Computed values

With r2SCAN, we obtain for Zn2SrBa3 [P4/mmm] a magnetisation of 0.030 T and a spin polarisation at Fermi level of -11 %. With r2SCAN, we obtain for Ni7Hf4Ge6 [Im-3m] a magnetisation of 0.14 T and a spin polarisation at Fermi level of -21 %. Calculations on platinum(IV) sulfate [P2_1/c] with r2SCAN+rVV10 yield a magnetisation of 0.081 T. Calculations on CrRhO4 [I41md] with r2SCAN+U yield a magnetisation of 0.19 T and a spin polarisation at Fermi level of 99 %. Calculations on Cr2Ni3Pt3 [Pmmm] with r2SCAN yield a magnetisation of 0.50 T and a spin polarisation at Fermi level of 90 %. Calculations on Pu4RbO12 [C2/m] with r2SCAN yield a magnetisation of 0.35 T. Calculations on La5Ge4 [Pnma] with r2SCAN yield a magnetisation of 0.040 T and a spin polarisation at Fermi level of 16 %. With r2SCAN+U, we obtain for PbMgCoF6 [P-31c] a magnetisation of 0.27 T. With r2SCAN, we obtain for PdCo2Nb [P4/mmm] a magnetisation of 0.20 T and a spin polarisation at Fermi level of -67 %. Calculations on Li4CrNbTe2O12 [P1] with r2SCAN yield a magnetisation of 0.17 T. Calculations on Sc5Sb3 [P63/mcm] with r2SCAN yield a magnetisation of 0.084 T and a spin polarisation at Fermi level of 1 %. With r2SCAN+rVV10, we obtain for C30H26Co3O16 [P-1] a magnetisation of 0.046 T. Calculations on Mn3O4F2 [C2/m] with r2SCAN+U yield a magnetisation of 0.88 T. With r2SCAN, we obtain for Ni9Ga2Te [P4/mmm] a magnetisation of 0.16 T and a spin polarisation at Fermi level of -39 %. Calculations on Ac3CoMn2O9 [P-3m1] with r2SCAN+U yield a magnetisation of 0.63 T and a spin polarisation at Fermi level of 100 %. Calculations on CrY3O6 [R-3] with r2SCAN+U yield a magnetisation of 0.26 T. Calculations on Mn2FeGe3 [Cmmm] with r2SCAN yield a magnetisation of 0.81 T and a spin polarisation at Fermi level of -6 %. With r2SCAN, we obtain for Rh5FeMg4 [P4/mmm] a magnetisation of 0.37 T and a spin polarisation at Fermi level of 3 %. With r2SCAN+rVV10, we obtain for WTa3S8 [Cm] (remark: the magnetic order is undecided) a magnetisation of 0.00 T, a size of the spin polarisation at Fermi level of 0.00 % and a lead of parallel spins over the best other order of 0.0 meV per magnetic atom. With r2SCAN, we obtain for Ir2Ni8Cr [C2/m] a magnetisation of 0.17 T and a spin polarisation at Fermi level of -53 %. With r2SCAN+rVV10, we obtain for V3Te2 [I4/mmm] a magnetisation of 0.10 T and a spin polarisation at Fermi level of 5 %. Calculations on Eu3O(OH)4 [P-3m1] with r2SCAN+rVV10 yield a magnetisation of 1.58 T and a spin polarisation at Fermi level of 95 %. With r2SCAN, we obtain for AlGa2Sr6 [Immm] a magnetisation of 0.015 T and a spin polarisation at Fermi level of 7 %. Calculations on UP2O7 [P1] with r2SCAN+U yield a magnetisation of 0.070 T.